Q: What does r2SCAN+rVV10, harmonic, at constant volume give for Rb4O (Cmmm)?
A: The molar heat capacity at constant volume at 298 K (harmonic, r²SCAN) is 122.0 J/(mol K).

Task: estimate the r2SCAN+rVV10, harmonic, at constant volume result for SnPb31Se32 (Pm-3m) (element: Sn).
Answer: molar heat capacity at constant volume at 298 K (harmonic, r²SCAN) 1574 J/(mol K)

Q: What does r2SCAN, harmonic, at constant volume give for titanium(IV) carbonate (Ti(CO3)2) (P21/c)?
A: The molar heat capacity at constant volume at 298 K (harmonic, r²SCAN) is 131.4 J/(mol K).

Q: What does r2SCAN, harmonic, at constant volume give for Zr3MgN4 (Pm-3m) (element: Mg)?
A: The molar heat capacity at constant volume at 298 K (harmonic, r²SCAN) is 153.6 J/(mol K).

Q: What does r2SCAN+rVV10, harmonic, at constant volume give for In2CuNaTe4 (I-42m) (element: Cu)?
A: The molar heat capacity at constant volume at 298 K (harmonic, r²SCAN) is 192.8 J/(mol K).

Q: What does r2SCAN, harmonic, at constant volume give for Ta2Sc5N8 (C2/m)?
A: The molar heat capacity at constant volume at 298 K (harmonic, r²SCAN) is 278 J/(mol K).

Task: estimate the r2SCAN+rVV10, harmonic, at constant volume result for γ-selenium(IV) oxide (SeO2).
Answer: molar heat capacity at constant volume at 298 K (harmonic, r²SCAN) 56.4 J/(mol K)
Experimentally, SeO2 (P42/mbc) has a heat capacity of 13.937 cal/(mol K) (298 K).

Q: What does r2SCAN, harmonic, at constant volume give for WTaHfB2 (P4/mbm)?
A: The molar heat capacity at constant volume at 298 K (harmonic, r²SCAN) is 100.0 J/(mol K).